First-principles data

Within DFT-r2SCAN, ZrTi₂Ni₂Pd₂As₄ [Pm] is found to have a field gradient Vzz (Zr) of -2.24 ×10²¹ V/m², a field gradient's asymmetry (Zr) of 0.10, a quadrupole coupling size (Zr) of 9.55 MHz and a highest NQR line (Zr) of 2.86 MHz. Within r2SCAN+U, MgNiO2 [P4/mmm] is found to have a field gradient Vzz (Mg) of 0.051 ×10²¹ V/m², a field gradient's asymmetry (Mg) of 0.13, a quadrupole coupling size (Mg) of 0.244 MHz, a highest NQR line (Mg) of 0.073 MHz, a field gradient Vzz (Ni) of -0.46 ×10²¹ V/m² and a field gradient's asymmetry (Ni) of 0.03. Within DFT-r2SCAN, La₃CuGa₃Ge₂ [P-62m] is found to have a field gradient Vzz (Ge) of -14.9 ×10²¹ V/m², a field gradient's asymmetry (Ge) of 0.00, a quadrupole coupling size (Ge) of 70.7 MHz and a highest NQR line (Ge) of 11.8 MHz. LaYNi₁₀ [Pmmm] was studied in DFT-r2SCAN, where its field gradient Vzz (La) equals 6.70 ×10²¹ V/m², its field gradient's asymmetry (La) equals 0.06, its quadrupole coupling size (La) equals 33.4 MHz, its highest NQR line (La) equals 7.15 MHz, its field gradient Vzz (Y) equals 6.79 ×10²¹ V/m² and its field gradient's asymmetry (Y) equals 0.06.